- AgNi₂Sn in Pmm2, orthorhombic: DFT (PBEsol) cell volume V (8 atoms) 114.1 Å³, volume per atom 14.27 Å³
- Sc6In2CN in P4/mmm: DFT (r2SCAN) cell volume V (10 atoms) 183.1 Å³
- In₂Ga₂Se₃Te in P3m1, trigonal: PBE+D3 volume of the unit cell 231.5 Å³, number of formula units Z 1
- NbW₃CN₃ in Pmm2, orthorhombic: PET-OMat-S (machine-learned potential) volume of the conventional unit cell 84.70 Å³, number of atoms in the cell 8
- zinc sulphate in Pc, monoclinic: DFT (PBE) unit-cell volume (Z = 2) 188.8 Å³, volume per atom 15.73 Å³
- CdZn₅S₄Se₂ in P3m1, trigonal: DFT (r2SCAN) unit-cell volume (Z = 1) 258.2 Å³
- Be4SO7 in F-43m: PET-OMat-S+D3(BJ) (machine-learned potential) cell volume V (48 atoms) 379.6 Å³
- Lu₅CuSe₆S₂ in R3m, rhombohedral: DFT (PBEsol) unit cell volume (hexagonal axes, 42 atoms) 1053 Å³, volume per atom 25.07 Å³
- body-centered cubic sodium: PET-OMat-S (machine-learned potential) volume of the unit cell 73.87 Å³, number of atoms in the cell 2
- HgMg₃S₂Se₂ in Pmm2, orthorhombic: PET-MAD-S 1.6+D3(BJ) (machine-learned potential) conventional cell volume (8 atoms) 199.2 Å³
- SrBr2 in R-3m: rev-vdW-DF2 unit cell volume (hexagonal axes, 18 atoms) 654.2 Å³
- fct CoPt: DFT (PBEsol) unit-cell volume 25.82 Å³, number of formula units Z 1